{"compound": "CaGaIrO6", "space_group": "P-31c", "system": "at 600 K", "method": "r2SCAN", "lattice thermal conductivity [W/(m K)]": 2.2, "isotopically pure lattice thermal conductivity [W/(m K)]": 2.2, "lattice thermal conductivity in 100 nm grains [W/(m K)]": 1.9, "lattice thermal diffusivity [mm²/s]": 0.73, "isochoric heat capacity [MJ/(m³ K)]": 3.07, "heat capacity weighted anharmonic linewidth percent of frequency": 7.2}
{"compound": "stannite Cu2ZnSiS4", "system": "at 300 K", "method": "r2SCAN", "lattice thermal conductivity [W/(m K)]": 7.7, "isotopically pure lattice thermal conductivity [W/(m K)]": 7.7, "lattice thermal conductivity in 100 nm grains [W/(m K)]": 3.1, "lattice thermal diffusivity [mm²/s]": 3.8, "isochoric heat capacity [MJ/(m³ K)]": 2.03, "heat capacity weighted anharmonic linewidth percent of frequency": 2.3}
{"compound": "NaSr3TaO6", "space_group": "R-3c", "system": "at 300 K", "method": "r2SCAN", "lattice thermal conductivity [W/(m K)]": 4.2, "isotopically pure lattice thermal conductivity [W/(m K)]": 4.2, "lattice thermal conductivity in 100 nm grains [W/(m K)]": 3.0, "lattice thermal diffusivity [mm²/s]": 1.8, "isochoric heat capacity [MJ/(m³ K)]": 2.38, "heat capacity weighted anharmonic linewidth percent of frequency": 2.4}
{"compound": "Mg5Te4S", "space_group": "P3m1", "system": "at 300 K", "method": "r2SCAN+rVV10", "lattice thermal conductivity [W/(m K)]": 5.8, "isotopically pure lattice thermal conductivity [W/(m K)]": 6.0, "lattice thermal conductivity in 100 nm grains [W/(m K)]": 3.3, "lattice thermal diffusivity [mm²/s]": 4.7, "isochoric heat capacity [MJ/(m³ K)]": 1.24, "heat capacity weighted anharmonic linewidth percent of frequency": 1.3}
{"compound": "Rb2Tl2PdO6", "space_group": "C2/m", "system": "at 300 K", "method": "r2SCAN", "lattice thermal conductivity [W/(m K)]": 2.8, "isotopically pure lattice thermal conductivity [W/(m K)]": 2.8, "lattice thermal conductivity in 100 nm grains [W/(m K)]": 2.0, "lattice thermal diffusivity [mm²/s]": 1.4, "isochoric heat capacity [MJ/(m³ K)]": 2.07, "heat capacity weighted anharmonic linewidth percent of frequency": 2.3}
{"compound": "K2Sb4S7", "space_group": "C2/c", "system": "at 300 K", "method": "r2SCAN+rVV10", "lattice thermal conductivity (a) [W/(m K)]": 0.70, "lattice thermal conductivity (b) [W/(m K)]": 0.55, "lattice thermal conductivity (c) [W/(m K)]": 0.77}
{"compound": "KTb2CuS4", "space_group": "Cmcm", "system": "at 300 K", "method": "r2SCAN", "lattice thermal conductivity [W/(m K)]": 3.1, "isotopically pure lattice thermal conductivity [W/(m K)]": 3.1, "lattice thermal conductivity in 100 nm grains [W/(m K)]": 2.1, "lattice thermal diffusivity [mm²/s]": 1.8, "isochoric heat capacity [MJ/(m³ K)]": 1.69, "heat capacity weighted anharmonic linewidth percent of frequency": 2.1}
{"compound": "YScO3", "space_group": "R-3", "system": "at 600 K", "method": "r2SCAN", "lattice thermal conductivity [W/(m K)]": 4.7, "isotopically pure lattice thermal conductivity [W/(m K)]": 4.7, "lattice thermal conductivity in 100 nm grains [W/(m K)]": 3.4, "lattice thermal diffusivity [mm²/s]": 1.6, "isochoric heat capacity [MJ/(m³ K)]": 2.98, "heat capacity weighted anharmonic linewidth percent of frequency": 3.8}
{"compound": "Mg30NiVO32", "space_group": "P4/mmm", "system": "at 600 K", "method": "r2SCAN+U", "lattice thermal conductivity [W/(m K)]": 17, "isotopically pure lattice thermal conductivity [W/(m K)]": 17, "lattice thermal conductivity in 100 nm grains [W/(m K)]": 9.6, "lattice thermal diffusivity [mm²/s]": 4.1, "isochoric heat capacity [MJ/(m³ K)]": 4.10, "heat capacity weighted anharmonic linewidth percent of frequency": 2.0}
{"compound": "Nb2Co2GaSb", "space_group": "I-42d", "system": "at 300 K", "method": "r2SCAN", "lattice thermal conductivity [W/(m K)]": 19, "isotopically pure lattice thermal conductivity [W/(m K)]": 19, "lattice thermal conductivity in 100 nm grains [W/(m K)]": 11, "lattice thermal diffusivity [mm²/s]": 8.0, "isochoric heat capacity [MJ/(m³ K)]": 2.33, "heat capacity weighted anharmonic linewidth percent of frequency": 0.49}
{"compound": "BeZnSi2P4", "space_group": "I-4", "system": "at 600 K", "method": "r2SCAN", "lattice thermal conductivity [W/(m K)]": 17, "isotopically pure lattice thermal conductivity [W/(m K)]": 18, "lattice thermal conductivity in 100 nm grains [W/(m K)]": 7.0, "lattice thermal diffusivity [mm²/s]": 7.8, "isochoric heat capacity [MJ/(m³ K)]": 2.19, "heat capacity weighted anharmonic linewidth percent of frequency": 0.97}
{"compound": "Sr2CaTe3", "space_group": "P-3m1", "system": "at 600 K", "method": "r2SCAN+rVV10", "lattice thermal conductivity [W/(m K)]": 3.0, "isotopically pure lattice thermal conductivity [W/(m K)]": 3.1, "lattice thermal conductivity in 100 nm grains [W/(m K)]": 2.4, "lattice thermal diffusivity [mm²/s]": 2.6, "isochoric heat capacity [MJ/(m³ K)]": 1.17, "heat capacity weighted anharmonic linewidth percent of frequency": 2.8}
{"compound": "CaZnOS", "space_group": "Cmc2_1", "system": "at 600 K", "method": "r2SCAN", "lattice thermal conductivity (a) [W/(m K)]": 3.8, "lattice thermal conductivity (b) [W/(m K)]": 3.0, "lattice thermal conductivity (c) [W/(m K)]": 3.1}
{"compound": "In4Se3S2", "space_group": "C2/m", "system": "at 300 K", "method": "r2SCAN+rVV10", "remark": "metallic, and in good metals electrons carry most of the heat; the lattice part leaves out scattering by electrons, so may be too high", "lattice thermal conductivity (a) [W/(m K)]": 1.3, "lattice thermal conductivity (b) [W/(m K)]": 2.2, "lattice thermal conductivity (c) [W/(m K)]": 1.1}
{"compound": "ScHfTaO6", "space_group": "P4_2nm", "system": "at 600 K", "method": "r2SCAN", "lattice thermal conductivity (a) [W/(m K)]": 4.8, "lattice thermal conductivity (b) [W/(m K)]": 4.8, "lattice thermal conductivity (c) [W/(m K)]": 5.0}
{"compound": "PrBS3", "space_group": "Pna2_1", "system": "at 300 K", "method": "r2SCAN", "lattice thermal conductivity [W/(m K)]": 1.5, "isotopically pure lattice thermal conductivity [W/(m K)]": 1.5, "lattice thermal conductivity in 100 nm grains [W/(m K)]": 1.1, "lattice thermal diffusivity [mm²/s]": 0.94, "isochoric heat capacity [MJ/(m³ K)]": 1.63, "heat capacity weighted anharmonic linewidth percent of frequency": 2.5}
{"compound": "Bi2SiO5", "space_group": "C2/c", "system": "at 300 K", "method": "r2SCAN", "lattice thermal conductivity [W/(m K)]": 1.2, "isotopically pure lattice thermal conductivity [W/(m K)]": 1.2, "lattice thermal conductivity in 100 nm grains [W/(m K)]": 1.1, "lattice thermal diffusivity [mm²/s]": 0.54, "isochoric heat capacity [MJ/(m³ K)]": 2.16, "heat capacity weighted anharmonic linewidth percent of frequency": 7.4}
{"compound": "WSeS", "space_group": "P-3m1", "system": "at 600 K", "method": "r2SCAN+rVV10", "lattice thermal conductivity [W/(m K)]": 26, "isotopically pure lattice thermal conductivity [W/(m K)]": 27, "lattice thermal conductivity in 100 nm grains [W/(m K)]": 13, "lattice thermal diffusivity [mm²/s]": 13, "isochoric heat capacity [MJ/(m³ K)]": 2.07, "heat capacity weighted anharmonic linewidth percent of frequency": 0.42}
{"compound": "Cd2Sn2AsP3", "space_group": "C2", "system": "at 300 K", "method": "r2SCAN+rVV10", "lattice thermal conductivity (a) [W/(m K)]": 12, "lattice thermal conductivity (b) [W/(m K)]": 11, "lattice thermal conductivity (c) [W/(m K)]": 12}
{"compound": "Ba4PdO6", "space_group": "R-3c", "system": "at 300 K", "method": "r2SCAN", "lattice thermal conductivity [W/(m K)]": 2.9, "isotopically pure lattice thermal conductivity [W/(m K)]": 2.9, "lattice thermal conductivity in 100 nm grains [W/(m K)]": 2.1, "lattice thermal diffusivity [mm²/s]": 1.4, "isochoric heat capacity [MJ/(m³ K)]": 2.07, "heat capacity weighted anharmonic linewidth percent of frequency": 2.3}
{"compound": "SrBi2O6", "space_group": "P-31m", "system": "at 300 K", "method": "r2SCAN", "lattice thermal conductivity [W/(m K)]": 6.0, "isotopically pure lattice thermal conductivity [W/(m K)]": 6.0, "lattice thermal conductivity in 100 nm grains [W/(m K)]": 3.9, "lattice thermal diffusivity [mm²/s]": 2.9, "isochoric heat capacity [MJ/(m³ K)]": 2.07, "heat capacity weighted anharmonic linewidth percent of frequency": 1.3}
{"compound": "Ba2HI2F", "space_group": "P-4m2", "system": "at 300 K", "method": "r2SCAN+rVV10", "lattice thermal conductivity [W/(m K)]": 2.2, "isotopically pure lattice thermal conductivity [W/(m K)]": 2.2, "lattice thermal conductivity in 100 nm grains [W/(m K)]": 1.8, "lattice thermal diffusivity [mm²/s]": 1.7, "isochoric heat capacity [MJ/(m³ K)]": 1.27, "heat capacity weighted anharmonic linewidth percent of frequency": 2.6}
{"compound": "BaVO2(PO4)", "space_group": "P2_1/c", "system": "at 300 K", "method": "r2SCAN", "lattice thermal conductivity [W/(m K)]": 1.7, "isotopically pure lattice thermal conductivity [W/(m K)]": 1.7, "lattice thermal conductivity in 100 nm grains [W/(m K)]": 1.4, "lattice thermal diffusivity [mm²/s]": 0.84, "isochoric heat capacity [MJ/(m³ K)]": 2.07, "heat capacity weighted anharmonic linewidth percent of frequency": 2.5}
{"compound": "Ba2InSbO", "space_group": "P2_1/m", "system": "at 300 K", "method": "r2SCAN+rVV10", "lattice thermal conductivity (a) [W/(m K)]": 1.9, "lattice thermal conductivity (b) [W/(m K)]": 3.1, "lattice thermal conductivity (c) [W/(m K)]": 1.5}
{"compound": "LuWO4Cl", "space_group": "P-1", "system": "at 300 K", "method": "r2SCAN", "lattice thermal conductivity [W/(m K)]": 2.7, "isotopically pure lattice thermal conductivity [W/(m K)]": 2.7, "lattice thermal conductivity in 100 nm grains [W/(m K)]": 2.0, "lattice thermal diffusivity [mm²/s]": 1.4, "isochoric heat capacity [MJ/(m³ K)]": 1.94, "heat capacity weighted anharmonic linewidth percent of frequency": 2.6}
{"compound": "Mn3Nb6O11", "space_group": "P-3m1", "system": "at 600 K", "method": "r2SCAN+U", "lattice thermal conductivity [W/(m K)]": 5.6, "isotopically pure lattice thermal conductivity [W/(m K)]": 5.6, "lattice thermal conductivity in 100 nm grains [W/(m K)]": 3.8, "lattice thermal diffusivity [mm²/s]": 1.8, "isochoric heat capacity [MJ/(m³ K)]": 3.17, "heat capacity weighted anharmonic linewidth percent of frequency": 2.6}
{"compound": "MgInSb", "space_group": "Pnma", "system": "at 300 K", "method": "r2SCAN+rVV10", "lattice thermal conductivity (a) [W/(m K)]": 0.49, "lattice thermal conductivity (b) [W/(m K)]": 0.62, "lattice thermal conductivity (c) [W/(m K)]": 0.62}
{"compound": "Sr4AlRuO8", "space_group": "Cmmm", "system": "at 300 K", "method": "r2SCAN", "lattice thermal conductivity [W/(m K)]": 7.0, "isotopically pure lattice thermal conductivity [W/(m K)]": 7.0, "lattice thermal conductivity in 100 nm grains [W/(m K)]": 4.7, "lattice thermal diffusivity [mm²/s]": 2.8, "isochoric heat capacity [MJ/(m³ K)]": 2.53, "heat capacity weighted anharmonic linewidth percent of frequency": 2.0}
{"compound": "NiV2Te2O10", "space_group": "P-1", "system": "at 300 K", "method": "r2SCAN+U", "lattice thermal conductivity (a) [W/(m K)]": 4.2, "lattice thermal conductivity (b) [W/(m K)]": 5.4, "lattice thermal conductivity (c) [W/(m K)]": 4.1}
{"compound": "Mg2Ga2Se5", "space_group": "P-3m1", "system": "at 600 K", "method": "r2SCAN+rVV10", "lattice thermal conductivity [W/(m K)]": 2.5, "isotopically pure lattice thermal conductivity [W/(m K)]": 2.6, "lattice thermal conductivity in 100 nm grains [W/(m K)]": 2.0, "lattice thermal diffusivity [mm²/s]": 1.4, "isochoric heat capacity [MJ/(m³ K)]": 1.76, "heat capacity weighted anharmonic linewidth percent of frequency": 4.9}
{"compound": "RbLaMo2O8", "space_group": "P4/nnc", "system": "at 300 K", "method": "r2SCAN", "lattice thermal conductivity [W/(m K)]": 1.8, "isotopically pure lattice thermal conductivity [W/(m K)]": 1.8, "lattice thermal conductivity in 100 nm grains [W/(m K)]": 1.6, "lattice thermal diffusivity [mm²/s]": 0.93, "isochoric heat capacity [MJ/(m³ K)]": 1.95, "heat capacity weighted anharmonic linewidth percent of frequency": 2.9}
{"compound": "La2WN4", "space_group": "Fddd", "system": "at 300 K", "method": "r2SCAN", "lattice thermal conductivity [W/(m K)]": 5.8, "isotopically pure lattice thermal conductivity [W/(m K)]": 5.8, "lattice thermal conductivity in 100 nm grains [W/(m K)]": 3.9, "lattice thermal diffusivity [mm²/s]": 3.1, "isochoric heat capacity [MJ/(m³ K)]": 1.90, "heat capacity weighted anharmonic linewidth percent of frequency": 2.1}